First-principles data

| Compound | Symmetry | Functional | Computed band gap [eV] |
|---|---|---|---|
| IrSiAs3 | No. 4 | r2SCAN | 0.59 |
| CaMg2AsN | P4/mmm | DD-r²SCANH with spin-orbit coupling | 0.76 |